First-principles data

* VW (Cmmm): DFT (PBE) volume of the conventional unit cell (4 atoms) 59.38 Å³